- orthorhombic Li4Zn5Si3 (space group Pmm2, #25): r2SCAN+rVV10 volume 14.3 Å³ per atom